Computed values

[r2SCAN+rVV10] orthorhombic SrLaAgTe2Se (space group Cmcm): r.m.s. amplitude of vibration of silver parallel to the a axis at 298 K = 0.135 Å, Ag rms displacement from equilibrium along b, ⟨u_b²⟩^(1/2), at 298 K = 0.128 Å, root mean square atomic displacement (Ag, ∥ c, 298 K) = 0.121 Å, r.m.s. amplitude of vibration of strontium parallel to the a axis at 298 K = 0.106 Å, Sr rms displacement from equilibrium along b, ⟨u_b²⟩^(1/2), at 298 K = 0.117 Å, root mean square atomic displacement (Sr, ∥ c, 298 K) = 0.147 Å